Computed values

formula	symmetry	case	theory	remark	result	measured
Li2Fe4O7	P1, #1	-	r2SCAN+U	-	maximum atomic magnetic moment μ_max 3.94 Bohr magnetons; saturation magnetisation μ_0M_s 0.00 T; energy of the lowest non-ferromagnetic order relative to the ferromagnetic state -125 meV per magnetic atom	-
BaMgSi	P4/nmm, #129	-	r2SCAN	-	E_f -0.48 eV/atom	-
Co2Ni2Zn	I4/mmm	double counting: fixed, kelvin: 600	PBEsol+DMFT at 600 K with a fixed double counting	-	magnetic-ion contribution to the states at the poorer edge of the DMFT gap (0 if there is no gap or a wide band sets it) 0.0 %	-
GeSb2Te4	R-3m	-	PBE	doubtful: the average over energy may be far from the value at the Fermi level itself, and can even change the other way	DOS near E_F (about ±0.4 eV) 0.481 states/eV per atom	-
molybdenum(IV) selenide	Pnnm, #58	-	r2SCAN+rVV10	-	density 7.35 g/cm^3; energy above the convex hull of competing phases 318 meV/atom; cohesive energy of the solid 4.24 eV/atom; total DOS at the Fermi energy 0.35 per eV per atom	MoSe2 (P63/mmc): cohesive energy 4.55 eV per atom (heats of formation); MoSe2 (hexagonal, P63/mmc): density 6.9 g/cm³ (298 K)
TaRuNiAl	P4mm	-	SevenNet-0 (machine-learned potential)	doubtful: it relaxed to a cell whose proportions differ from the given one's by over 8%	lowest q = 0 optical phonon frequency ν_opt (minus sign if imaginary) 94.77 cm⁻¹	-
indium(II) selenide	-	atomically thin sheet, bilayer, 0° twist, Se at the hollow site	r2SCAN	-	VBM depth below vacuum 5.91 eV	-
BeGa2O4	Fd-3m, #227	-	r2SCAN	-	conduction-band density of states effective mass 0.35 m_e; lightest principal electron mass 0.35 m_e; maximum directional electron effective mass 0.35 m_e; energy separation to the next conduction band at the CBM 2.02 eV; density of states effective mass of holes m_dh 17.82 m_e; minimum eigenvalue of the hole effective-mass tensor 3.50 m_e	-